Compound	Symmetry	Theory	Result
ScAlSiTe	P-3m1	r2SCAN+rVV10	conventional cell volume 188.6 Å³; number of formula units Z 2
cadmium polonide (CdPo)	F-43m, No. 216	DFT-PBEsol	volume of the unit cell (Z = 4) 299.2 Å³